| compound | theory | remark | clamped-ion inverse interface capacitance [m²/F] | EOT increase with ions held fixed [Å] |
|---|---|---|---|---|
| P-6m2 WC(11-20) with a P3221 SiO2(10-10) overlayer | r²SCAN+rVV10 | an idealized interface; this method failed its lab check | -2.4 | -0.8 |